Simulation summary

Crystal  Space group  Functional  Remark  Result
Ge<sub>2</sub>IrY<sub>3</sub>  Pnma  r²SCAN  -  unit-cell volume 556.3 Å³; number of atoms in the cell 24
CoGe<sub>2</sub>Pr  Cmcm  r2SCAN+rVV10  -  conventional cell volume (Z = 4) 297.1 Å³
hcp Ir  P63/mmc  GGA-PBE  -  unit-cell volume 29.16 Å³; number of atoms in the cell 2; volume per atom 14.58 Å³
Mg<sub>2</sub>Sn (magnesium stannide)  P-62m  GGA-PBE  -  unit cell volume (9 atoms) 214.8 Å³
NdNiSn<sub>2</sub>  Cmcm  r²SCAN  -  unit cell volume (16 atoms) 356.5 Å³
AgAuCaS<sub>4</sub>Si  C2  r²SCAN  -  volume of the conventional unit cell 357.9 Å³; number of formula units Z 2
BiTeV  Pmn2<sub>1</sub>  SevenNet-0 (machine-learned potential)  not the ground state  unit cell volume 153.0 Å³; number of formula units Z 2
Ga3In2Bi5  I-4m2  GGA-PBEsol  -  volume of the conventional unit cell (20 atoms) 683.4 Å³; volume per atom 34.17 Å³